Calculated properties

With r2SCAN meta-GGA, we obtain for Hf6NO (space group No. 147) a volume of the unit cell of 413.8 Å³ and a number of atoms in the cell of 24.
With revPBE+D3, we obtain for V5Ge3 (space group I4/mcm) a cell volume (32 atoms) of 417.9 Å³.
Calculations on CaTi2N3 (space group No. 71) with r2SCAN meta-GGA yield a unit-cell volume (12 atoms) of 142.2 Å³.
Calculations on RbCuF3 (space group No. 140) with DFT (PBEsol) yield a unit cell volume of 275.4 Å³, a number of atoms in the cell of 20 and a volume per atom of 13.77 Å³.
Calculations on GeTiO4 (space group No. 65) with DFT (PBE) yield a volume of the unit cell of 123.6 Å³ and a number of formula units Z of 2.
With vdW-DF3-opt2, we obtain for K2ReH9 (space group No. 189) a volume of the conventional unit cell of 418.7 Å³ and a number of formula units Z of 3.
With DFT (PBE), we obtain for YIn3N4 (space group No. 12) a unit cell volume (Z = 2) of 215.8 Å³ and a volume per atom of 13.49 Å³.
With PET-OMAD-S (machine-learned potential), we obtain for ZrSi2O6 (space group No. 5) a unit cell volume (18 atoms) of 281.8 Å³.